Calculated properties

trigonal CsRbHfF6 (space group P-31c, No. 163)
functional: r²SCAN
calculated band gap: 7.5 eV

BaHo2S4 (space group Pnma)
functional: r²SCAN+rVV10 shifted to the HSE06 gap
remark: 4f levels left out
calculated blueshift of the absorption onset from the bandgap: 0.83 eV
direct absorption edge (α = 10 μm⁻¹): 4.03 eV
α_direct at λ = 589 nm: 0.00 per μm
ideal PCE at 0.5 μm absorber thickness (direct transitions only): 2.2 %

monoclinic V3Se2S2 (space group C2/m, No. 12)
functional: r²SCAN
magnetization M: 0.0 Bohr magnetons per atom

GaSi2 (space group R-3m)
functional: r²SCAN
magnetization M: 0.0 Bohr magnetons per atom